Simulation summary

Formula; Space group; Method; Real relative permittivity (n² − k²) at 633 nm; Im(ε) at 633 nm
Y2N; P-3m1; r²SCAN+rVV10; 0.17; 4.4
Sc2Pd3Cu4; C2/m; DFT-r2SCAN; 4.9; 17
NbNiCuZn; F-43m; DFT-r2SCAN; 5.1; 26
Ca4PtAu2; R-3m; DFT-r2SCAN; -8.2; 6.1
Y4PtSe2S; P2/m; DFT-r2SCAN; 2.8; 4.6
Sr2Au4ZnSi3; P-4m2; DFT-r2SCAN; -1.7; 17
Ti6WRu5; Immm; DFT-r2SCAN; 18; 43
TiVInC; P-6m2; DFT-r2SCAN; 6.6; 18